Computed values

[DD-RSH-CAM] monoclinic Ba2Ti4O9F2 (space group C2/m, No. 12), F_O center, 4i position, fractional coordinates 0.12, 0, 0.35 (remark: further charges may be stable): E(1+/0) - E_VBM = 3.86 eV